First-principles data

With DFT (r2SCAN), we obtain for CaNiSn$_2$ in Cmcm an unscreened free-carrier plasma energy ħω_p of 4.54 eV, a minimum Drude plasma frequency over polarization directions of 4.36 eV, an energy of the lowest-lying plasmon of 13.52 eV, an opaque-surface solar absorptance α$_{sol}$ of 45 %, a daylight transmittance of a 10 nm film of 27 % and a hyperbolic bandwidth of 0.00 eV.

Calculations on TaNi2Te2S in P21/m with r²SCAN+rVV10 yield an unscreened free-carrier plasma energy ħω_p of 1.86 eV, a minimum Drude plasma frequency over polarization directions of 1.27 eV, an energy of the lowest-lying plasmon of 19.24 eV, an opaque-surface solar absorptance α$_{sol}$ of 60 %, a daylight transmittance of a 10 nm film of 34 % and a hyperbolic bandwidth of 0.00 eV.

With DFT (r2SCAN), we obtain for Ni$_2$CuAgN in P4/mmm an unscreened free-carrier plasma energy ħω_p of 3.31 eV, a minimum Drude plasma frequency over polarization directions of 2.31 eV, an energy of the lowest-lying plasmon of 11.03 eV, an opaque-surface solar absorptance α$_{sol}$ of 51 %, a daylight transmittance of a 10 nm film of 30 % and a hyperbolic bandwidth of 0.00 eV.

Calculations on La$_3$Ta$_2$P$_2$N$_4$ in I4/mmm with DFT (r2SCAN) yield an unscreened free-carrier plasma energy ħω_p of 2.26 eV, a minimum Drude plasma frequency over polarization directions of 0.25 eV, an energy of the lowest-lying plasmon of 0.80 eV, an interband transition threshold of 0.40 eV, a spectral width of the transmission window above the plasmon of 0.69 eV and an opaque-surface solar absorptance α$_{sol}$ of 64 %.

With DFT (r2SCAN), we obtain for Y$_6$Pt$_2$Sn in Immm an unscreened free-carrier plasma energy ħω_p of 1.53 eV, a minimum Drude plasma frequency over polarization directions of 1.39 eV, an energy of the lowest-lying plasmon of 12.68 eV, a plasmonic FOM (−Re ε/Im ε) at 633 nm of 0.16, an opaque-surface solar absorptance α$_{sol}$ of 45 % and a daylight transmittance of a 10 nm film of 32 %.

Calculations on MgPdPtGa in F$\bar{4}$3m with DFT (r2SCAN) yield an unscreened free-carrier plasma energy ħω_p of 7.56 eV, an energy of the lowest-lying plasmon of 16.49 eV, a plasmonic FOM (−Re ε/Im ε) at 633 nm of 1.4, an opaque-surface solar absorptance α$_{sol}$ of 27 %, a daylight transmittance of a 10 nm film of 53 % and an average interband ε₂ between 800 and 2500 nm of 15.

Calculations on Au$_6$Zn$_2$Ge in C2/m with DFT (r2SCAN) yield an unscreened free-carrier plasma energy ħω_p of 6.45 eV, a minimum Drude plasma frequency over polarization directions of 5.94 eV, a plasmonic FOM (−Re ε/Im ε) at 633 nm of 1.3, an opaque-surface solar absorptance α$_{sol}$ of 23 %, a daylight transmittance of a 10 nm film of 25 % and a hyperbolic bandwidth of 0.00 eV.

With DFT (r2SCAN), we obtain for Sr$_3$Al$_{11}$ in Immm an unscreened free-carrier plasma energy ħω_p of 4.43 eV, a minimum Drude plasma frequency over polarization directions of 3.75 eV, an energy of the lowest-lying plasmon of 13.05 eV, a plasmonic FOM (−Re ε/Im ε) at 633 nm of 0.14, an opaque-surface solar absorptance α$_{sol}$ of 33 % and a daylight transmittance of a 10 nm film of 15 %.